Simulation summary

## elemental selenium (P3_121)
r2SCAN+D4 results
remark: doubtful: it relaxed to a cell whose proportions differ from the given one's by over 8%
volume of the conventional unit cell: 82.55 Å³
number of atoms in the cell: 3